Simulation summary

At the DD-RSH-CAM with spin-orbit coupling level, AgCs (Fm3̄m, No. 225) shows a calculated Eg^dir − Eg (DD-RSH-CAM) of 0.00 eV.